Simulation summary

NaBiTi2O6 (C2/m) | DFT-PBE | cell volume V 315.3 Å³ | number of formula units Z 2
ordered Mg0.5Cd0.5Te (I-42d) | r2SCAN+D3(BJ) | cell volume V 541.8 Å³ | number of atoms in the cell 16 | volume per atom 33.86 Å³
TiMn2In (P4/mmm) | DFT-PBEsol (remark: doubtful) | cell volume V 57.35 Å³ | number of atoms in the cell 4
InGaPAs (R3m) | PET-MAD-S 1.6 (machine-learned potential) | cell volume V (hexagonal axes) 291.3 Å³ | number of formula units Z 3 | volume per atom 24.28 Å³
Ca8Rh4B (Fd-3m) | DFT-r2SCAN | cell volume V 2533 Å³ | number of formula units Z 8
LaCo3Si2 (P6/mmm) | SevenNet-l3i5 (machine-learned potential) | cell volume V (Z = 1) 87.57 Å³
MgNa2SiSe4 (I-42m) | HISS+SOC | cell volume V (Z = 2) 436.7 Å³
Cd3Zn2TeSe4 (Cm) | DFT-r2SCAN | cell volume V 546.0 Å³ | number of formula units Z 2
KHf2PbSe6 (C2/c) | DFT-PBEsol | cell volume V (Z = 4) 1120 Å³ | volume per atom 27.99 Å³
MgZn2Se2Te (Cmc21) | DFT (LDA) | cell volume V (24 atoms) 593.7 Å³
tetragonal BaNi2P4 | SOGGA | cell volume V 237.3 Å³ | number of atoms in the cell 14
Fe5Tl (P4/mmm) | DFT-PBEsol | cell volume V (6 atoms) 76.89 Å³
NbAs (I41md) | DFT-PBEsol | cell volume V (Z = 4) 139.0 Å³
InAl (R-3m) | PET-MAD-S 1.6 (machine-learned potential) | cell volume V (hexagonal axes) 125.1 Å³ | number of formula units Z 3
Cs2ThI6 (Fm-3m) | BEEF-vdW | cell volume V 1939 Å³ | number of atoms in the cell 36 | volume per atom 53.85 Å³
Li3Dy2ErS6 (C2/m) | DFT-r2SCAN | cell volume V (24 atoms) 484.8 Å³